Ag2Zn2TeO6 in C2/m, monoclinic
functional: r²SCAN
mean electron mass: 0.46 electron masses

Ba5Ca in Amm2, orthorhombic, (010) surface plane, 4.3-Å-thick slab
functional: HSE
remark: doubtful: it includes the strain energy of another functional's geometry
surface energy: 0.34 J/m²

MnCo2Ga3 in P4/mmm
functional: r²SCAN
net moment: 0.00 μB per atom

MgHf2O5 in Cmcm, orthorhombic, Hf vacancy (VHf)
functional: HSE
transition level above valence band (-3/-4): 3.49 eV
transition level below conduction band (-3/-4): 2.96 eV